compound, space group, method, result
trigonal HfZr3In2, P-3m1, HSEsol, unit-cell volume 129.3 Å³; number of formula units Z 1
Pt2AgCuAl4, Pmm2, PET-OMat-S (machine-learned potential), unit-cell volume 121.6 Å³; number of atoms in the cell 8; volume per atom 15.20 Å³
BaAu3Si, R3m, PET-OMAD-S (machine-learned potential), "unit-cell volume (hexagonal axes, 15 atoms) 338.9 Å³"
TiNb2Si6, C222, PET-OMat-S (machine-learned potential), unit-cell volume 262.9 Å³; number of atoms in the cell 18